Calculated properties

## Ag4Pt5Rh (#123)
MACE-MPA-0 (machine-learned potential) results
conventional cell volume: 162.3 Å³
number of formula units Z: 1

## Hf3WO8 (P1)
SevenNet-0 (machine-learned potential) results
conventional cell volume: 140.3 Å³
number of atoms in the cell: 12